First-principles data

formula, symmetry, theory, remark, result
monoclinic In24MoAs7Te24, Cm, r²SCAN+rVV10, the magnetic order is undecided, net magnetic moment per formula unit 1.00 μB
Pb3ZrO8, R-3, r²SCAN, -, net magnetic moment per formula unit 0.00 μB
Ca4FeO5, I4/m, TASK, another spin order may be lower, total magnetic moment per formula unit 4.0 μB
tetragonal RbCaIn2P3, P4_2/mmc, r²SCAN, -, total spin moment per formula unit 0.00 μB